DFT results

## Cd3S2Se in Cc
GGA-PBEsol results
formation energy per atom: -0.60 eV per atom